First-principles data

Within SCAN, Ca2TeSe (space group No. 123) is found to have a cell volume V of 118.1 Å³ and a number of formula units Z of 1.

NiTiTe2 (space group No. 156) was studied in r2SCAN+rVV10, where its cell volume V (4 atoms) equals 87.36 Å³.

Ta7Mo (space group No. 139) was studied in DFT (PBEsol), where its cell volume V (Z = 2) equals 277.0 Å³.

NaBiHf2O6 (space group No. 99) was studied in DFT (PBE), where its cell volume V (10 atoms) equals 143.0 Å³ and its volume per atom equals 14.30 Å³.

Co2InSe2 (space group No. 139) was studied in r2SCAN+rVV10, where its cell volume V (Z = 2) equals 198.5 Å³.

Within r2SCAN+U, NaBiFeTaO6 (space group No. 146) is found to have a cell volume V (hexagonal axes, Z = 3) of 369.9 Å³.

FeRuF6 (space group No. 150) was studied in r2SCAN+rVV10, where its cell volume V (16 atoms) equals 189.6 Å³.

Within r2SCAN+rVV10, 1T-hafnium disulfide (space group No. 164) is found to have a cell volume V of 67.11 Å³ and a number of formula units Z of 1.

Cd3Hg3Se2Te4 (space group No. 156) was studied in DFT (PBEsol), where its cell volume V equals 387.4 Å³ and its number of formula units Z equals 1.

W2Si3C5 (space group Imm2) was studied in DFT (PBEsol), where its cell volume V (Z = 2) equals 228.3 Å³ and its volume per atom equals 11.41 Å³.

Within DFT (PBEsol), B1 indium nitride is found to have a cell volume V of 99.95 Å³ and a number of formula units Z of 4.

Within DFT (PBEsol), SrCuGe3 (space group I4mm) is found to have a cell volume V of 195.2 Å³, a number of atoms in the cell of 10 and a volume per atom of 19.52 Å³.